| Formula | Symmetry | System | Method | Remark | Conduction-band effective mass [m_0] |
|---|---|---|---|---|---|
| strontium zirconate | R-3 | - | r²SCAN | - | 2.00 |
| HfSeS2 | P21/m | carriers: electrons | HSE06 with spin-orbit coupling where it matters, over all directions | - | 0.35 |
| TiPaO4Cl | C2/m | - | r²SCAN | - | 3.60 |
| LaAuO2 | Pnnm | +1.5% biaxial strain in the (010) plane | HLE17 | doubtful | 8.59 |
| CuSr2F6 | Pba2 | - | r²SCAN | - | 48.00 |
| Ga5PSb4 | I-4 | - | GGA-PBEsol | - | 0.02 |
| Al2CuAgTe4 | I-42m | - | GGA-PBEsol | - | 0.09 |
| UCu2Cs2S4 | C2/m | - | r2SCAN+rVV10 | - | 9.80 |
| PuFeAcO6 | P312 | - | r2SCAN+U | - | 13.00 |
| ScCu2LaO2Se2 | P4mm | - | r²SCAN | - | 1.10 |
| ScY2K3S6 | C2/m | - | r2SCAN+rVV10 | - | 0.66 |
| LaNI | C2/m | - | r2SCAN+rVV10 | - | 1.60 |
| VKCl5 | Imm2 | - | r2SCAN+U+rVV10 | - | 13.00 |
| Ir2Y5O12 | C2/m | - | r²SCAN | - | 21.00 |
| C16H10ClNO2 | P-1 | - | r2SCAN+rVV10 | - | 11.00 |
| RbCrP2Se2S5 | C2 | - | r2SCAN+rVV10 | - | 3.90 |
| Cs2PO4 | P21/m | - | r2SCAN+rVV10 | - | 5.90 |
| CaC2-type barium peroxide | - | - | r²SCAN | - | 0.57 |
| Na2Cs2SeIBr | I4mm | - | r²SCAN | - | 0.37 |
| SnBrI3 | P21 | - | r2SCAN+D3(BJ) | doubtful | 1.47 |
| Ga2RbCsBr8 | R-3 | - | r2SCAN+rVV10 | - | 0.55 |
| 1111-type FeCaAsF | - | - | r²SCAN | - | 2.90 |
| Cs2SnI4 | I4/mmm | - | r2SCAN+rVV10 | - | 0.21 |
| SnAg2Cl6 | R-3 | - | GGA-PBEsol | doubtful: two programs disagree under PBEsol | 0.83 |